DFT results

When cubic GeSnO$_{3}$ in Pm$\bar{3}$m, No. 221 is calculated with LDA, the cell volume (5 atoms) is 62.02 Å³. We ran r2SCAN on Hf4Nb4ZnIn in Cmmm and found that its unit cell volume (Z = 2) is 391.7 Å³.